Calculated properties

We ran DFT-r2SCAN on Ta4NbGeB2 [I4/mcm] and found that its density of electronic states at εF is 0.29 per eV per atom.
When TaCu [Pmmn] is calculated with DFT-r2SCAN, the density of electronic states at εF is 0.43 per eV per atom.